potassium palladium sulfide (K2PdS2) in Immm, no. 71, gap: HSE06, wavelength: 193, period: 100, width: 30, height: 150; Meep, on PBEsol with the gap of HSE06; wire-grid PER at 193 nm: 34.0 dB; transmission of the wire grid at 193 nm: 29 %